r2SCAN+rVV10 run on Ba2Zn2Bi3 (space group Cmcm) finished: product of resistivity and electron mean free path along the least favourable axis = 402 ×10⁻¹⁶ Ω m²
r2SCAN run on Ni₈Pt₂Sn (space group C2/m, #12) finished: product of resistivity and electron mean free path along the least favourable axis = 13.1 ×10⁻¹⁶ Ω m², degree of spin polarization of the current = 65 %
r2SCAN run on Ca₂YAl₉ (space group R-3m, #166) finished: product of resistivity and electron mean free path along the least favourable axis = 20.7 ×10⁻¹⁶ Ω m²
r2SCAN run on PtAg₃ (space group P4/mmm, #123) finished: product of resistivity and electron mean free path along the least favourable axis = 13.8 ×10⁻¹⁶ Ω m²
r2SCAN+rVV10 run on La₆SbAs₂Se₃ (space group C2/m, #12) finished: product of resistivity and electron mean free path along the least favourable axis = 26.5 ×10⁻¹⁶ Ω m²
r2SCAN run on V₅Ru₄Rh (space group P4/mmm, #123) finished: product of resistivity and electron mean free path along the least favourable axis = 12.0 ×10⁻¹⁶ Ω m², degree of spin polarization of the current = 26 %
r2SCAN run on ordered HfGa₁.₅Al₁.₅ (space group Pmmm, #47) finished: product of resistivity and electron mean free path along the least favourable axis = 10.4 ×10⁻¹⁶ Ω m²
r2SCAN run on Ca2La2Pt3 (space group R-3m) finished: product of resistivity and electron mean free path along the least favourable axis = 22.5 ×10⁻¹⁶ Ω m²
r2SCAN run on RhPt₃Ga₂ (space group Pmc2₁, #26) finished: product of resistivity and electron mean free path along the least favourable axis = 27.7 ×10⁻¹⁶ Ω m²
r2SCAN+rVV10 run on Ba₂In₂As₂P (space group C2/m, #12) finished: product of resistivity and electron mean free path along the least favourable axis = 96.5 ×10⁻¹⁶ Ω m²
r2SCAN run on PtAu₆Zn (space group I4/mmm, #139) finished: product of resistivity and electron mean free path along the least favourable axis = 11.4 ×10⁻¹⁶ Ω m²
r2SCAN run on La₂Ni₃Ir (space group R-3m, #166) finished: product of resistivity and electron mean free path along the least favourable axis = 14.8 ×10⁻¹⁶ Ω m²